With r2SCAN, we obtain for orthorhombic MoO2F2 (molybdenum dioxydifluoride) in Fmm2, orthorhombic a cell volume per atom of 13.2 Å³ per atom.

Calculations on an isolated sheet of α-tin(II) sulfide in Pnma, orthorhombic (number of layers: 2) with vdW-DF-cx yield a cleavage energy of 0.61 J/m^2.

Calculations on Ru3Al2Si2 in I4/mmm with r2SCAN yield a theoretical electronic band gap of 0.00 eV.

Calculations on monoclinic InKCs2Cl6 in C2/m, monoclinic with r2SCAN yield a cell volume per atom of 33.0 Å³ per atom.

With r2SCAN, we obtain for YFe3Co2 in Imm2 a theoretical electronic band gap of 0.00 eV.

With VASP (PBEsol with hybrid band edges), we obtain for Si, doped with 10^20 cm⁻³ Ga, grown at 850 °C a decimal logarithm of the hole number density per cubic centimetre of 20.00 and a common logarithm of the compensating charge per cubic centimetre of 16.92.

With PBEsol+DMFT at 600 K with a fixed double counting, paramagnetic, we obtain for trigonal TiNiS2 in P-3m1, trigonal (double counting: fixed, kelvin: 600) a theoretical paramagnetic-phase band gap from dynamical mean-field theory of 0.0 eV, a ratio of the DMFT effective mass to the band mass of 1.6, a Sommerfeld constant per formula unit calculated within DMFT of 3.1 mJ/(mol K²), a largest long-time local moment (z component, paramagnetic DMFT) of 0.2 Bohr magnetons and a largest DMFT instantaneous on-site magnetic moment (z component) of 1.57 Bohr magnetons.

Calculations on tetragonal Nb2Si2CN in P4mm, tetragonal with PBEsol yield a ρλ perpendicular to the c-axis of 9.618 10⁻¹⁶ Ω m², a product of resistivity and electron mean free path along the c direction of 11.26 10⁻¹⁶ Ω m², a Poisson's ratio from the Hill-averaged bulk and shear moduli of 0.263, a longitudinal wave velocity of the polycrystalline aggregate of 8.032 km s⁻¹, a S-wave velocity of the polycrystalline material of 4.554 km s⁻¹ and a θD from elastic constants of 669.6 K.

Calculations on magnesium-doped InP with a dopant concentration of 10^15.5 cm⁻³, grown at 600 °C and anion share 0.7 with our DFT code (r²SCAN) yield a decimal logarithm of the hole number density per cubic centimetre of 15.50, a solid solubility as log10(atoms/cm³) of 18.73 and a supersaturation Δμ of -0.798 eV.

With GLLB-SC, we obtain for monoclinic ordered Ge0.25Si0.75O2 in C2/m, monoclinic a theoretical electronic band gap of 6.41 eV.

With r2SCAN, we obtain for trigonal WTaC in P3m1, trigonal a bulk modulus B0 of 300 GPa.

Calculations on orthorhombic NbTa2CN2 in Amm2, orthorhombic with PBEsol yield a density of states within about 0.2 eV of the Fermi energy of 0.230 states/eV per atom, a shear modulus (VRH average) of 175.2 GPa, an E_Hill of 442.1 GPa, an isotropically averaged Drude plasma energy of 3.719 eV, an orientation-averaged ρλ product of 19.19 10⁻¹⁶ Ω m² and a Poisson's ratio from the Hill-averaged bulk and shear moduli of 0.262.